Simulation summary

Calculations on NiGe₂O₅ (space group R3) with r2SCAN+U yield a net moment of 0.00 μB/atom.

With r2SCAN+rVV10, we obtain for NaBi3 (space group P4/mmm) a net moment of 0.00 μB/atom.

With DFT (PBEsol), we obtain for V₂C (space group P-3m1) a net moment of 0.00 μB/atom.

Calculations on CdMoF₆ (space group R-3) ((0001)-plane biaxial strain: +1.6%, cell clamped out of plane) with DFT (PBEsol) yield a net moment of 0.25 μB/atom.

Calculations on CrZrO₄ (space group C2/c) with r2SCAN+U yield a net moment of 0.00 μB/atom.

With r2SCAN meta-GGA, we obtain for Ge2ON2 (space group Cc) a net moment of 0.00 μB/atom.

With r2SCAN meta-GGA, we obtain for Hf₃Ti₃CoTe₂ (space group P-62m) a net moment of 0.00 μB/atom.

Calculations on TaPd₂ (space group Immm) with r2SCAN meta-GGA yield a net moment of 0.00 μB/atom.

With r2SCAN meta-GGA, we obtain for EuNpO4 (space group C2/c) a net moment of 1.33 μB/atom.

With r2SCAN+U, we obtain for infinite-layer BaCuO₂ a net moment of 0.00 μB/atom.

Calculations on Co6InN3 (space group P-4m2) with r2SCAN meta-GGA (remark: the magnetic order is undecided) yield a net moment of 0.00 μB/atom.

Calculations on Tl₂NpO₂Cl₄ (space group C2/m) with r2SCAN+U yield a net moment of 0.11 μB/atom.

With r2SCAN meta-GGA, we obtain for LiSmTeSe (space group R3m) (superlattice with a 1 + 1 repeat) (remark: doubtful: the run may have ended in a false, metastable or unconverged electronic or spin state) a net moment of 1.27 μB/atom.

With r2SCAN meta-GGA, we obtain for K3Ba2OsO6 (space group C2/m) a net moment of 0.00 μB/atom.

With r2SCAN meta-GGA, we obtain for CsRb2Ag2GaSeS3 (space group P21/c) a net moment of 0.00 μB/atom.

With r2SCAN+D4, we obtain for Sb₂Po₂Te (space group R-3m) a net moment of 0.00 μB/atom.

Calculations on HfZrRuTe (space group P4/nmm) with r2SCAN meta-GGA yield a net moment of 0.16 μB/atom.

Calculations on Ba3ZnFe2O9 (space group P-3m1) with r2SCAN+U yield a net moment of 0.44 μB/atom.

With r2SCAN meta-GGA, we obtain for Rb₂UPuO₆ (space group Fm-3m) a net moment of 0.40 μB/atom.

With DFT (PBEsol), we obtain for NbCoGa₂ (space group P4/mmm) (-1% uniaxial deformation along [100]) a net moment of 0.07 μB/atom.

With HSE12s, we obtain for the CoPd (10-11) surface (space group R-3m) (9.1 Å thick layer) (remark: doubtful: the cells may be in different spin or electronic states, so their differences needn't come from the stated change) a net moment of 1.19 μB/atom.

With r2SCAN meta-GGA, we obtain for Ta2Ni3S8 (space group Pbam) a net moment of 0.00 μB/atom.

With MN12-SX, we obtain for NbIrCoAl (space group F-43m) a net moment of 0.50 μB/atom.

With r2SCAN meta-GGA, we obtain for LiTi₂CO₂ (space group P-3m1) a net moment of 0.00 μB/atom.

With r2SCAN meta-GGA, we obtain for Gd₃Hg₅ (space group Cmcm) (remark: the magnetic order is undecided) a net moment of 0.00 μB/atom.

Calculations on a (100) slab of Ce₂Pd₂Cd (slab thickness of about 12 Å) with DFT (PBEsol) yield a net moment of 0.28 μB/atom.

With r2SCAN+rVV10, we obtain for RbLiPbF₆ (space group P-31c) a net moment of 0.00 μB/atom.

With r2SCANh, we obtain for BaMnO₃ (space group P6₃mc) (remark: in its own antiferromagnetic order) a net moment of 0.00 μB/atom.

With PBEsol+SOC, we obtain for YCo₂Si₂ (space group I4/mmm) (in the YAu₂Si₂ lattice) a net moment of 0.25 μB/atom.

Calculations on BaMgSiO₄ (space group P6₃) with r2SCAN meta-GGA yield a net moment of 0.00 μB/atom.

Calculations on MnCoFe₂Ni₂ (space group P2/m) with PBEsol+SOC yield a net moment of 1.17 μB/atom.

Calculations on CoAlF₅ (space group Immm) with HSE06 hybrid DFT yield a net moment of 0.00 μB/atom.